Zn5Ge (space group C2/m) | PET-OMat-S (machine-learned potential) | cell volume per atom 16.0 Å^3/atom
FeCo4Ga5 (space group P4/mmm) | r2SCAN | shear modulus of elasticity 86.2 GPa | elastic modulus 220 GPa | negative ratio of transverse to axial strain 0.27 | calculated density 8.93 g cm⁻³ | bulk modulus B 161 GPa | universal elastic anisotropy index 0.42
C8H21O4PS (space group P-1) | r2SCAN+rVV10 | energy above the convex hull 115 meV/atom | cohesive energy 4.10 eV atom⁻¹ | calculated density 1.40 g cm⁻³
TaRhCoCu (space group F-43m) | PBEsol | heat of formation -0.25 eV atom⁻¹
Na2PbI4 (space group Cmmm), interstitial H atom, at the allowed chemical potentials that minimize its formation energy | r2SCAN+rVV10 with HSE06 band edges (remark: further charges may be stable) | ΔE_f(q = +1) with the Fermi energy at the VBM 0.65 eV | ΔE_f(q = -1) with the Fermi energy at the VBM 3.93 eV
ordered Hf0.75Ti0.25Bi (space group Pmmn) | r2SCAN+rVV10 | EFG tensor eigenvalue V_zz for Ti 2.88 ×10²¹ V/m² | asymmetry parameter of the electric field gradient at Ti 0.38 | magnitude of the Ti quadrupole coupling constant 17.2 MHz | highest nuclear quadrupole resonance frequency of titanium 3.63 MHz
MgCdTe2 (space group Pmn21), interstitial Te, in the growth that favours it most | r2SCAN+rVV10 with HSE06 band edges (remark: further charges may be stable) | ΔE_f(q = +2) with the Fermi energy at the VBM 1.44 eV | ΔE_f(q = +1) with the Fermi energy at the VBM 1.14 eV | ΔE_f(q = 0) with the Fermi energy at the VBM 1.40 eV | ΔE_f(q = -1) with the Fermi energy at the VBM 3.71 eV | ΔE_f(q = -2) with the Fermi energy at the VBM 5.89 eV
CdSn2O2Cl2 (space group C2/m) | HSE06 | calculated E_g^dir 3.091 eV
AuCoPd2As2 (space group P-4m2) | PBEsol+SOC | electronic density of states near the Fermi level (within about 0.2 eV) 0.639 states/eV per atom | maximum local spin moment 1.224 Bohr magnetons | highest atom-resolved orbital moment m_L in absolute value 0.042 Bohr magnetons
ErGa3 (space group Pm-3m), (2 1 1)-oriented surface | r2SCAN | work function φ 3.89 eV
potassium hexafluorophosphate (space group R-3) | evGW0@r2SCAN | calculated bandgap 13.13 eV
Y3MnIr8 (space group R3m) | r2SCAN | magnitude of m_s(Mn) with SOC 4.39 Bohr magnetons
C8H9NO5S (space group P-1) | r2SCAN+rVV10 | energy above the convex hull 174 meV/atom | cohesive energy 4.86 eV atom⁻¹ | calculated density 1.70 g cm⁻³
CsPb(BF4)3 (space group Cm) | r2SCAN shifted to the HSE06 gap with spin–orbit coupling | optical absorption edge at 1 μm⁻¹ (direct transitions only) 7.23 eV | calculated blueshift of the absorption onset from the bandgap 0.00 eV | optical absorption edge at 10 μm⁻¹ (direct transitions only) 7.23 eV | α_dir(589 nm) 0.00 per μm | ideal solar cell efficiency for a 0.5 μm thick absorber with direct absorption only 0.0 %
HfO2 (space group Pca21), Mg on Hf's site next to Y on Hf's site | HSE06 (remark: the host may rearrange around Mg_Hf(+1); the host may rearrange around Y_Hf(+1)) | E_b for Fermi level at the host's own trapped hole's level (> 0 is attractive) 0.46 eV
Ba2IrAgC (space group P4/mmm) | PBEsol | calculated bandgap 0.00 eV
Ba3ZrIr2O9 (space group P63/mmc), T = 600 K | r2SCAN | phonon frequency below which 50% of the heat is carried for a grain size of 100 nm 64 cm⁻¹ | phonon frequency below which 90% of the heat is carried for a grain size of 100 nm 274 cm⁻¹
strontium orthoborate (space group R-3c) | HSE06 | calculated minimum direct band gap 6.31 eV | calculated band gap with SOC 6.29 eV
Ag(AsF6)2 (space group P-1) | r2SCAN+rVV10 | shear modulus of elasticity 10.7 GPa | elastic modulus 27.8 GPa | negative ratio of transverse to axial strain 0.30 | calculated density 4.26 g cm⁻³ | bulk modulus B 22.9 GPa | universal elastic anisotropy index 1.5
K3Np2ZrS6 (space group C2/m) | r2SCAN+rVV10 | electronic density of states N(E_F) with SO coupling 0.30 per eV per atom
ErCu4Ag (space group F-43m) | r2SCAN | ratio of absorption cross-section to particle volume for a small sphere suspended in water at wavelengths of 400 to 700 nm 21 μm²/μm³ | ratio of absorption cross-section to particle volume for a small sphere suspended in water at wavelengths of 700 to 1350 nm 7.2 μm²/μm³
W4Rh (space group R-3m) | r2SCAN+SOC | electronic density of states near the Fermi level (within about 0.2 eV) 1.127 states/eV per atom
a-ZnO-In2O3 (molar ratio 87.6:12.4) | r2SCAN+rVV10 (remark: a learned potential made the glass) | average Born effective charge of In 3.14 e | average Born effective charge of O -2.09 e | average Born effective charge of Zn 2.09 e
V4FeGe3 (space group I4/mcm) | r2SCAN | calculated bandgap 0.00 eV